A random alloy of Bi2Fe0.5Al3.5O9 in Pbam was studied in r2SCAN+U, where its mean separation between nearest-neighbor iron and oxygen atoms equals 1.96 Å and its mean separation between nearest-neighbor aluminum and oxygen atoms equals 1.86 Å. A random alloy of Sr1.476Ca1.524SnO in Pm-3m was studied in r2SCAN+rVV10, where its mean separation between nearest-neighbor strontium and oxygen atoms equals 2.54 Å and its mean separation between nearest-neighbor calcium and oxygen atoms equals 2.43 Å. A random alloy of Co2Fe0.25Zr0.75Al in Fm-3m was studied in r2SCAN meta-GGA, where its mean separation between nearest-neighbor cobalt and iron atoms equals 2.49 Å and its mean separation between nearest-neighbor cobalt and zirconium atoms equals 2.61 Å. A random alloy of Cd0.861Pb0.139Se in P63mc was studied in r2SCAN+rVV10, where its mean separation between nearest-neighbor cadmium and selenium atoms equals 2.65 Å and its mean separation between nearest-neighbor lead and selenium atoms equals 2.91 Å. A random alloy of Bi2Te2Se0.733S0.267 in R-3m was studied in r2SCAN+rVV10, where its mean separation between nearest-neighbor bismuth and selenium atoms equals 3.09 Å and its mean separation between nearest-neighbor bismuth and sulfur atoms equals 3.03 Å. A random alloy of GexZn1−xTe (x = 0.622) in R3m was studied in r2SCAN+rVV10 (remark: The semilocal gap was 0.06 eV narrower at other k-points than at the end members' valleys, so the gap is too wide by about that), where its mean separation between nearest-neighbor germanium and tellurium atoms equals 2.80 Å and its mean separation between nearest-neighbor zinc and tellurium atoms equals 2.60 Å. Within r2SCAN+rVV10, a random alloy of Bi1.917Cr0.083Te3 in R-3m is found to have a mean separation between nearest-neighbor bismuth and tellurium atoms of 3.16 Å and a mean separation between nearest-neighbor chromium and tellurium atoms of 2.83 Å. A random alloy of CdS0.75Se0.25 in P63mc was studied in r2SCAN+rVV10, where its mean separation between nearest-neighbor cadmium and sulfur atoms equals 2.54 Å and its mean separation between nearest-neighbor cadmium and selenium atoms equals 2.63 Å. Within r2SCAN meta-GGA, a random alloy of (BaxSr1−x)2In2O5 (x = 0.25) in Ima2 is found to have a mean separation between nearest-neighbor barium and oxygen atoms of 2.77 Å and a mean separation between nearest-neighbor strontium and oxygen atoms of 2.65 Å. A random alloy of FexTa1−xB (x = 0.733) in Cmcm was studied in r2SCAN meta-GGA, where its mean separation between nearest-neighbor iron and boron atoms equals 2.25 Å and its mean separation between nearest-neighbor tantalum and boron atoms equals 2.32 Å. A random alloy of InxAl1−xP (x = 0.892) in F-43m was studied in r2SCAN+rVV10, where its mean separation between nearest-neighbor indium and phosphorus atoms equals 2.55 Å and its mean separation between nearest-neighbor aluminum and phosphorus atoms equals 2.39 Å. Within r2SCAN meta-GGA, a random alloy of Ti3Al0.75Si0.25C2 in P6_3/mmc is found to have a mean separation between nearest-neighbor titanium and aluminum atoms of 2.85 Å, a mean separation between nearest-neighbor titanium and silicon atoms of 2.81 Å, a ⟨d_NN(Al–Al)⟩ of 3.06 Å, a mean separation between nearest-neighbor aluminum and silicon atoms of 3.07 Å and a ⟨d_NN(Si–Si)⟩ of 3.21 Å.